[SevenNet-0 (machine-learned potential)] Zr2NbN3 [P-6]: volume of the unit cell (6 atoms) = 77.01 Å³, volume per atom = 12.84 Å³
[PET-OMat-S (machine-learned potential)] LiN3 [R-3m]: volume of the unit cell (hexagonal axes, Z = 3) = 135.1 Å³
[PET-MAD-S 1.6+D3(BJ) (machine-learned potential)] Sb4Se3TeS2 [Cm]: volume of the unit cell = 544.2 Å³, number of formula units Z = 2
[PBEsol] BaIr2Sn2 [I4/mmm]: volume of the unit cell (10 atoms) = 232.5 Å³
[r2SCAN] Ti5W3In2 [P4/nmm]: volume of the unit cell (20 atoms) = 344.4 Å³
[r2SCAN] ZrTi5N4 [C2/m]: volume of the unit cell (20 atoms) = 238.0 Å³, volume per atom = 11.90 Å³
[PBEsol] Hf2VPt [Fm-3m]: volume of the unit cell = 274.8 Å³, number of formula units Z = 4, volume per atom = 17.17 Å³
[MACE-MPA-0 (machine-learned potential)] Zr [Cmcm]: volume of the unit cell (4 atoms) = 93.86 Å³
[PBE] Re2B3 [R-3m]: volume of the unit cell (hexagonal axes, 15 atoms) = 146.2 Å³
[r2SCAN] WO3 [P-421m]: volume of the unit cell = 224.3 Å³, number of atoms in the cell = 16, volume per atom = 14.02 Å³
[r²SCAN+SOC] Sc3Hf2N4 [R-3m]: volume of the unit cell (hexagonal axes) = 348.4 Å³, number of atoms in the cell = 27
[B1WC] ZrRuFeGe [F-43m]: volume of the unit cell = 224.4 Å³, number of atoms in the cell = 16